First-principles data

We ran r2SCAN on K2HgNiF6 (Fm-3m) and found that its magnetic moment is 0.00 μB per atom.
We ran r2SCAN+U on double perovskite Ba$_2$InO$_6$U and found that its magnetic moment is 0.00 μB per atom.
We ran r2SCAN+U on Li5Fe2O7 (C2/c) and found that its magnetic moment is 0.00 μB per atom.
When Cl$_2$Cs$_2$O$_4$Os (P$\bar{4}$) is calculated with r2SCAN+rVV10, the magnetic moment is 0.00 μB per atom.
We ran r2SCAN on the rubidium zirconium fluoride RbZr$_2$F$_9$ (Pnma) and found that its magnetic moment is 0.00 μB per atom.
We ran r2SCAN on the lead lutetium titanium oxide PbLu$_2$TiO$_6$ (P2$_1$/m) and found that its magnetic moment is 0.00 μB per atom.
When the calcium magnesium rhodium boride CaMgRh$_2$B$_2$ (P$\bar{3}$m1) is calculated with r2SCAN, the magnetic moment is 0.00 μB per atom.
We ran r2SCAN on intermetallic RbHg$_2$ (Imma) and found that its magnetic moment is 0.00 μB per atom.